Within r²SCAN+rVV10, Co2RhTa4Se12 (space group C2/m) is found to have a product of resistivity and electron mean free path along the least favourable axis of 766 ×10⁻¹⁶ Ω m².